First-principles data

HISS gives orthorhombic intermetallic Ti5W in Cmmm a unit cell volume (Z = 2) of 203.0 Å³.